r2SCAN meta-GGA run on ordered LaGa₁.₅Al₀.₅ (space group Fmmm, No. 69) finished: abs. cross section per particle volume (small sphere in water, 400–700 nm) = 14 μm²/μm³, abs. cross section per particle volume (small sphere in water, 700–1350 nm) = 5.0 μm²/μm³
r2SCAN meta-GGA run on Nb₂Fe₃Zn (space group P6₃/mmc, No. 194) finished: abs. cross section per particle volume (small sphere in water, 400–700 nm) = 12 μm²/μm³, abs. cross section per particle volume (small sphere in water, 700–1350 nm) = 3.7 μm²/μm³